First-principles data

| Compound | Space group | Theory | Magnetic moment [μB per atom] | observed |
|---|---|---|---|---|
| Co | Fm-3m | LDA (VWN) | 1.58 | saturation moment per atom = 1.8 μB (fcc) |
| BaTl7Pb | I4mm | r2SCAN | 0.00 | - |
| YAgO2 | P63/mmc | r2SCAN | 0.00 | - |
| Ba2SeF2 | P-3m1 | r²SCANh | 0.00 | - |
| Ag4NiO2F | C2/m | PBEsol | 0.00 | - |
| LiCaSb | P4/nmm | r²SCAN+rVV10 | 0.00 | - |
| 1T'-tantalum ditelluride | C2/m | r2SCAN | 0.00 | - |
| Cs7Co2O6(O2)2 | Cm | r²SCAN+U | 0.00 | - |
| ZnAl2As4 | C2/c | r2SCAN | 0.00 | - |
| Hf2TaTc2Ir | P4/mmm | PBEsol | 0.00 | - |
| CsCaTaO4 | P21/m | r2SCAN | 0.00 | - |
| ScOCl | R-3m | r2SCAN | 0.00 | - |